{"formula": "chalcopyrite As2BeSn", "sg": "#122", "xc": "r²SCAN", "largest Pockels coefficient [pm/V]": 1.37, "largest n3r [pm/V]": 54.9, "largest n3r over the permittivity along the field [pm/V]": 4.17}
{"formula": "tetragonal Ba4Bi2O", "sg": "#107", "xc": "r2SCAN and r2SCAN+rVV10", "largest Pockels coefficient [pm/V]": 4.88, "largest n3r [pm/V]": 119, "largest n3r over the permittivity along the field [pm/V]": 6.45}
{"formula": "monoclinic LuO9P3", "sg": "#9", "xc": "r²SCAN", "largest Pockels coefficient [pm/V]": 0.89, "largest n3r [pm/V]": 3.45, "largest n3r over the permittivity along the field [pm/V]": 0.61}
{"formula": "cation-ordered rock-salt Li3NbO4", "xc": "r²SCAN", "largest Pockels coefficient [pm/V]": 1.24, "largest n3r [pm/V]": 8.83, "largest n3r over the permittivity along the field [pm/V]": 0.51, "refractive index": 1.922}
{"formula": "CdS", "sg": "P63mc", "xc": "r2SCAN and r2SCAN+rVV10", "largest Pockels coefficient [pm/V]": 3.39, "largest n3r [pm/V]": 43.3, "largest n3r over the permittivity along the field [pm/V]": 4.84}
{"formula": "orthorhombic HgS2Zn", "sg": "#31", "xc": "r²SCAN", "largest Pockels coefficient [pm/V]": 9.91, "largest n3r [pm/V]": 182, "largest n3r over the permittivity along the field [pm/V]": 12.4}